First-principles data

Q: What does BLYP+D3(BJ) give for NaLi5Sb2 (P3m1)?
A: The formation energy per atom is -0.74 eV per atom.

Q: What does r2SCAN give for MgCa₂AsN (Ima2)?
A: The total magnetic moment per atom is 0.00 μB per atom.

Task: estimate the PBEsol result for FePtNi (P3m1) (-0.8% biaxial strain in the (11-20) plane).
Answer: volume per atom 12.5 A^3/atom

Q: What does r2SCAN give for CuMnLiGe₂ (P4/nmm)?
A: The calculated E_gap is 0.00 eV.

Q: What does PBEsol give for In₂ScAlN₄ (R3m)?
A: The softest optical mode frequency at q = 0 (negative if unstable) is 104.0 cm⁻¹, the ε_∞ (isotropic average) is 8.664, the κ_l,avg (300 K) is 6.491 W/mK, the κ_L perpendicular to c at 300 K is 7.270 W/mK, the lattice thermal conductivity (κ_xx + κ_yy + κ_zz)/3 at 300 K with one isotope per element is 6.495 W/mK and the mean long-wavelength refractive index is 2.943.

Q: What does HSE06 give for WTiNa₂O₆ (R3)?
A: The volume per atom is 11.2 A^3/atom.

Q: What does PBEsol give for BeZnS2 (P-4m2)?
A: The transverse sound velocity v_t of the polycrystalline aggregate is 3.669 km/s and the θ_D from elastic constants is 476.7 K.

Task: estimate the PBE result for Ir₂RbO₆ (Fd3̄m).
Answer: largest atom-resolved magnetic moment 0.17 μB, μ_0M_s 0.09 T, absolute DOS spin polarization at E_F 20 % and FM stabilisation energy against the most favourable competing order 7.7 meV per magnetic atom

Q: What does PBE give for RuZrSi (P6̄2m)?
A: The K_0 is 192 GPa.

Task: estimate the a calculation of effective masses (r2SCAN on HSE06's structure, without spin-orbit coupling) result for Mg2SiO4 (Cmc21).
Answer: hole effective mass in the lightest direction 0.78 m₀, effective hole mass m_h* along the direction of largest mass 28.59 m₀, energy separation between the highest and second-highest valence bands at the VBM k-point 0.12 eV, minimum interband spacing to the next-higher band over near-edge electron states 1.64 eV and minimum splitting between the top two valence bands near the VBM 0.00 eV

Task: estimate the PBE result for Re₂Ta (I4/mmm).
Answer: volumetric mass density 19.16 g cm⁻³, cohesive energy E_c 8.04 eV per atom and N(E_F) 0.67 per eV per atom

Task: estimate the r2SCAN result for Zr₂HfO (P6₃/mmc).
Answer: volume per atom 17.7 A^3/atom

Q: What does PBE give for W5Sb2S11Br2 (P1)?
A: The volume per atom is 30.9 A^3/atom.

Task: estimate the r2SCAN result for Mn3Cr2Se6 (C2/m).
Answer: largest atom-resolved magnetic moment 4.26 μB, μ_0M_s 0.00 T and FM stabilisation energy against the most favourable competing order -3.8 meV per magnetic atom

Q: What does r2SCAN give for SnIr₂Eu₂ (Cmmm)?
A: The volumetric mass density is 10.99 g cm⁻³, the energy above the lowest-energy combination of other phases is 101 meV atom⁻¹, the cohesive energy E_c is 4.95 eV per atom and the N(E_F) is 1.11 per eV per atom.

Q: What does PET-OMat-S (machine-learned potential) give for hexagonal MoP (biaxially strained by +4.5% in the (101̄0) plane)?
A: The softest optical mode frequency at q = 0 (negative if unstable) is 296.7 cm⁻¹.

Task: estimate the an independent-particle absorption spectrum (r2SCAN, shifted to HSE06's gap) result for Nb₂SnO₆ (R3).
Answer: birefringence at 589 nm 0.055, n at 589 nm 2.38 and calculated optical absorption edge minus bandgap 0.04 eV

Q: What does r2SCAN give for Ni₂SmCa₂ (C2/m)?
A: The volumetric mass density is 4.54 g cm⁻³, the energy above the lowest-energy combination of other phases is 38 meV atom⁻¹ and the N(E_F) is 0.60 per eV per atom.

Task: estimate the r2SCAN result for Be₄Co₂Lu (P4₂/mnm).
Answer: volume per atom 11.0 A^3/atom

Experiment gives NbH2 (Fm-3m) a cohesive energy of 4.13 eV per atom.
Q: What does r2SCAN+rVV10 give for fluorite-type NbH₂ (Fm3̄m)?
A: The volumetric mass density is 6.75 g cm⁻³, the energy above the lowest-energy combination of other phases is -34 meV atom⁻¹, the cohesive energy E_c is 4.10 eV per atom and the N(E_F) is 0.31 per eV per atom.

Task: estimate the LDA result for GaSc₂N₃ (P3̄m1).
Answer: volume per atom 10.3 A^3/atom

Task: estimate the r2SCAN result for W₂Be₃Ca₃O₁₂ (Ia3̄d).
Answer: formation energy per atom -2.91 eV per atom

Q: What does HSEsol give for K2Cd2InP3 (Amm2)?
A: The calculated smallest direct gap is 1.25 eV, the volumetric mass density is 3.42 g cm⁻³ and the energy above the lowest-energy combination of other phases is 132 meV atom⁻¹.

Q: What does r2SCAN give for PtRh₃Y₂Si₄ (Ibam)?
A: The smallest principal plasma frequency is 3.00 eV, the intraband plasma frequency maximised over crystal directions is 4.10 eV, the rms group velocity of electrons at the Fermi energy is 4.47 10⁵ m/s, the resistivity–MFP product is 20.8 10⁻¹⁶ Ω m², the ρλ along the best axis is 15.8 10⁻¹⁶ Ω m² and the resistivity times electron mean free path along the axis where the product is largest is 27.3 10⁻¹⁶ Ω m².